Calculated properties

At the r2SCAN+rVV10 level, monoclinic Ag2In2Se3Te [C2] shows a bulk elastic modulus of 51 GPa.
At the r2SCAN meta-GGA level, tetragonal Fe3Se4V [P-4] shows a bulk elastic modulus of 35 GPa.